Electrons in LiErS2 (space group R-3m) was studied in DFT-HSE06, where its highest power factor normalised by the relaxation time at 300 K equals 11 ×10¹⁰ W/(m K² s), its highest power factor normalised by the relaxation time at 600 K equals 31 ×10¹⁰ W/(m K² s) and its highest power factor normalised by the relaxation time at 900 K equals 56 ×10¹⁰ W/(m K² s).

Conduction-band electrons in Sr3Al2Ge4 (space group C2/m, No. 12) was studied in HSE06 + spin-orbit coupling, where its (S²σ/τ)_max at T = 900 K subject to abs(S) ≥ 100 μV/K equals 58 ×10¹⁰ W/(m K² s).

Holes in SnTeSe4 (space group C2/m, No. 12) was studied in HSE06 + spin-orbit coupling, where its (S²σ/τ)_max at T = 300 K subject to abs(S) ≥ 100 μV/K equals 12 ×10¹⁰ W/(m K² s).

Conduction-band electrons in RbBrF6 (space group R-3m, No. 166) was studied in r2SCAN + spin-orbit coupling (remark: The electrons are so heavy that they may hop rather than move in bands, which the calculation assumes), where its highest power factor normalised by the relaxation time at 300 K equals 14 ×10¹⁰ W/(m K² s), its highest power factor normalised by the relaxation time at 600 K equals 13 ×10¹⁰ W/(m K² s) and its highest power factor normalised by the relaxation time at 900 K equals 10 ×10¹⁰ W/(m K² s).

Conduction-band electrons in Ca5(AsO4)3F (space group P-1, No. 2) was studied in r2SCAN + spin-orbit coupling, where its highest power factor normalised by the relaxation time at 300 K equals 2.9 ×10¹⁰ W/(m K² s), its highest power factor normalised by the relaxation time at 600 K equals 7.9 ×10¹⁰ W/(m K² s) and its highest power factor normalised by the relaxation time at 900 K equals 14 ×10¹⁰ W/(m K² s).

Within r2SCAN + spin-orbit coupling, conduction-band electrons in BaMoON2 (space group C222_1, No. 20) (remark: The undoped crystal's own electrons and holes change the coefficient by 10 μV/K or more up to 10¹⁸ per cm³ at 900 K, and the second set's often at heavier doping and lower temperature too. Those values hang on the gap, and on giving electrons and holes the same relaxation time. r2SCAN usually makes a gap too narrow. HSE06 gives these bands a gap of 1.85 eV) is found to have a highest power factor normalised by the relaxation time at 300 K of 5.6 ×10¹⁰ W/(m K² s), a highest power factor normalised by the relaxation time at 600 K of 13 ×10¹⁰ W/(m K² s) and a highest power factor normalised by the relaxation time at 900 K of 22 ×10¹⁰ W/(m K² s).

Within r2SCAN + spin-orbit coupling, conduction-band electrons in SrZr(BO3)2 (space group R-3, No. 148) is found to have a highest power factor normalised by the relaxation time at 300 K of 17 ×10¹⁰ W/(m K² s), a highest power factor normalised by the relaxation time at 600 K of 22 ×10¹⁰ W/(m K² s) and a highest power factor normalised by the relaxation time at 900 K of 20 ×10¹⁰ W/(m K² s).

Holes in CaIn2 (space group P63/mmc) was studied in HSE06 + spin-orbit coupling, where its highest power factor normalised by the relaxation time at 300 K equals 0.76 ×10¹⁰ W/(m K² s), its highest power factor normalised by the relaxation time at 600 K equals 2.0 ×10¹⁰ W/(m K² s) and its highest power factor normalised by the relaxation time at 900 K equals 2.9 ×10¹⁰ W/(m K² s).

Within r2SCAN + spin-orbit coupling, conduction-band electrons in Ba2PdTiO6 (space group Fm-3m, No. 225) (remark: The undoped crystal's own electrons and holes change the coefficient by 10 μV/K or more up to 10¹⁸ per cm³ at 600 K and up to 10¹⁹ at 900 K, and the second set's often at heavier doping and lower temperature too. Those values hang on the gap, and on giving electrons and holes the same relaxation time. r2SCAN usually makes a gap too narrow. HSE06 gives these bands a gap of 2.05 eV) is found to have a highest power factor normalised by the relaxation time at 300 K of 39 ×10¹⁰ W/(m K² s), a highest power factor normalised by the relaxation time at 600 K of 68 ×10¹⁰ W/(m K² s) and a highest power factor normalised by the relaxation time at 900 K of 94 ×10¹⁰ W/(m K² s).

Within HSE06 + spin-orbit coupling, conduction-band electrons in V2O5 (space group P2_1/c, No. 14) is found to have a highest power factor normalised by the relaxation time at 300 K of 12 ×10¹⁰ W/(m K² s), a highest power factor normalised by the relaxation time at 600 K of 37 ×10¹⁰ W/(m K² s) and a highest power factor normalised by the relaxation time at 900 K of 57 ×10¹⁰ W/(m K² s).

Holes in KAgF4 (space group I4/mcm, No. 140) was studied in r2SCAN + spin-orbit coupling (remark: The holes are so heavy that they may hop rather than move in bands, which the calculation assumes), where its highest power factor normalised by the relaxation time at 300 K equals 15 ×10¹⁰ W/(m K² s), its highest power factor normalised by the relaxation time at 600 K equals 19 ×10¹⁰ W/(m K² s) and its highest power factor normalised by the relaxation time at 900 K equals 17 ×10¹⁰ W/(m K² s).

Holes in SrCa3S4 (space group Cmmm) was studied in r2SCAN + spin-orbit coupling, where its highest power factor normalised by the relaxation time at 300 K equals 9.5 ×10¹⁰ W/(m K² s), its highest power factor normalised by the relaxation time at 600 K equals 31 ×10¹⁰ W/(m K² s) and its highest power factor normalised by the relaxation time at 900 K equals 53 ×10¹⁰ W/(m K² s).